Sn2SbO6 (space group P-1) by r2SCAN+rVV10 → unit-cell volume 884.2 Å³, number of atoms in the cell 72
SrCaAl2O6 (space group P4/mmm) by PET-OMat-S (machine-learned potential) → volume of the unit cell 109.5 Å³, number of atoms in the cell 10, volume per atom 10.95 Å³